{"compound": "intermetallic Sc₂Mg₂Ag", "space_group": "I4/mmm, #139", "method": "r2SCAN", "SC gap [meV]": 0.018, "London penetration length [nm]": 57, "SC coherence length (ξ) [nm]": 3900, "electronic heat capacity coefficient renormalised by electron-phonon coupling [mJ/(K² mol of formula units)]": 11, "sum of the spin-up and spin-down DOS at the Fermi energy [per eV per atom]": 0.64, "unscreened plasma energy ħω_pl [eV]": 4.1}
{"compound": "intermetallic Y₂Au", "space_group": "Pnma, #62", "method": "r2SCAN", "SC gap [meV]": 0.065, "London penetration length [nm]": 100, "SC coherence length (ξ) [nm]": 570, "electronic heat capacity coefficient renormalised by electron-phonon coupling [mJ/(K² mol of formula units)]": 8.9, "sum of the spin-up and spin-down DOS at the Fermi energy [per eV per atom]": 0.87, "unscreened plasma energy ħω_pl [eV]": 2.4}